DFT results

At the r²SCAN level, In3RhCa2 in No. 194 shows an unscreened Drude plasma frequency ħω_p of 3.79 eV, a minimum Drude plasma frequency over polarization directions of 3.41 eV, a first (lowest) plasmon energy of 12.04 eV, a plasmonic quality factor −ε_1/ε_2 at 633 nm of 0.28, an absorptance averaged over the solar spectrum in the opaque limit of 41 % and a luminous transmittance T_lum for a 10 nm thin film of 25 %.
At the HSE level, UMgKBr6 in No. 163 shows a calculated bandgap of 3.06 eV.